First-principles data

When Y2CuZn in P4/mmm is calculated with DFT (r2SCAN), the hyperbolic window width is 0.00 eV and the average interband ε₂ between 800 and 2500 nm is 26.
We ran DFT (r2SCAN) on Mg₂Pt₂Al₃ in C2/m and found that its hyperbolic window width is 0.00 eV and its average interband ε₂ between 800 and 2500 nm is 29.